DFT results

Mn4Rh5Ge (R-3m)
functional: r2SCAN+rVV10
magnetic moment: 0.00 μB/formula unit

Ca₆Cu₂₂In (Fm3̄m)
functional: r2SCAN meta-GGA
net magnetic moment: 0.00 μB/formula unit

CsVTe₂ (C2/c)
functional: DFT-LDA
total spin moment: 2.00 μB/formula unit

FeIr (Pnma)
functional: r2SCAN meta-GGA
magnetic moment: 0.00 μB per formula unit

spinel cobalt(II) chromite (Fd3̄m)
functional: r2SCAN+U
magnetic moment: 3.00 μB/formula unit

Eu4N3Cl (R-3m)
functional: r2SCAN meta-GGA
remark: the magnetic order is undecided
magnetic moment: 26.0 μB/formula unit

CrMoPt₈ (P4/m)
functional: WC
remark: another spin order may be lower
magnetic moment per formula unit: 1.72 μB

Mn₃B₄ (Immm)
functional: HISS
magnetic moment: 8.75 μB/formula unit